Ca₃InGa₂ in P4/mmm, tetragonal
functional: r²SCAN
remark: metallic, and in good metals electrons carry most of the heat
ratio of bulk modulus to shear modulus: 1.51
longitudinal speed of sound: 4.35 km/s
transverse sound velocity: 2.58 km/s
average sound velocity: 2.85 km/s
θ_Debye: 289 K
minimum lattice contribution to the thermal conductivity: 0.61 W/mK